Simulation summary

[HSE06] InSnVCl6 (P312): size of the largest magnetic moment inside any vanadium atomic sphere = 1.77 μ_B
[r²SCAN] MgPt6Ga8 (R-3): Pt 5d partial density of states at the Fermi level per eV per Pt atom = 0.14, Ga 4s partial density of states at the Fermi level per eV per Ga atom = 0.048, Ga 4p partial density of states at the Fermi level per eV per Ga atom = 0.18